formula; space group; method; reflectivity (450 nm) [%]; reflectivity (550 nm) [%]; reflectivity (633 nm) [%]; reflectivity (650 nm) [%]
Ba₂IrPdAl₄; Amm2; DFT (r2SCAN); 36; 44; 52; 53
Ti₆CO₂; Pnnm; DFT (r2SCAN); 47; 49; 48; 49
Ba₂PtIn; Cm; r2SCAN+rVV10; 31; 47; 52; 54
BaSn₂Bi; Cmcm; r2SCAN+rVV10; 57; 67; 68; 68
AuZn₆Ga₁₂; R-3; DFT (r2SCAN); 79; 80; 80; 80
Ru4Al13; C2/m; DFT (r2SCAN); 41; 41; 40; 40